| Crystal | Space group | Method | Result |
|---|---|---|---|
| Li4NbO4 | #13 | r²SCAN | volume of the conventional unit cell (36 atoms) 379.4 Å³; volume per atom 10.54 Å³ |
| BiMnO(AsO4) | #2 | r²SCAN | volume of the conventional unit cell (16 atoms) 221.6 Å³ |
| Bi5SbSe6 | #156 | PBE+D3(BJ) | volume of the conventional unit cell 344.3 Å³; number of formula units Z 1 |
| Cu2SnSTe2 | #156 | r²SCAN | volume of the conventional unit cell 128.2 Å³; number of atoms in the cell 6 |
| HfCuGa | Pnma | r²SCAN | volume of the conventional unit cell (12 atoms) 190.3 Å³ |
| Ge5Se6 | C2/m | r²SCAN | volume of the conventional unit cell 501.6 Å³; number of formula units Z 2 |
| Ag2CuAsSe4 | I-4 | r²SCAN | volume of the conventional unit cell 389.1 Å³; number of formula units Z 2; volume per atom 24.32 Å³ |
| LiLaTe2 | P-3m1 | GGA-PBEsol | volume of the conventional unit cell 121.0 Å³; number of formula units Z 1 |
| SrAl2HfO6 | #146 | MACE-MPA-0 (machine-learned potential) | volume of the conventional unit cell (hexagonal axes, Z = 3) 327.5 Å³ |
| Rb2TlInTe2 | Pm | HSE06 | volume of the conventional unit cell 518.9 Å³; number of atoms in the cell 12 |
| fluorite HfH2 | - | GGA-PBE | volume of the conventional unit cell (Z = 4) 105.9 Å³ |
| Na2TaPN4 | #82 | r²SCAN | volume of the conventional unit cell (16 atoms) 216.2 Å³ |
| CuSbSn | R-3m | GGA-PBEsol | volume of the conventional unit cell (hexagonal axes, 18 atoms) 403.4 Å³ |
| Ir4Pd5 | #139 | r²SCAN | volume of the conventional unit cell (18 atoms) 268.3 Å³; volume per atom 14.91 Å³ |
| galena (PbS) | - | r²SCAN | volume of the conventional unit cell 211.4 Å³; number of formula units Z 4 |
| CuAs2O4 | #135 | r2SCAN+rVV10 | volume of the conventional unit cell 403.8 Å³; number of atoms in the cell 28 |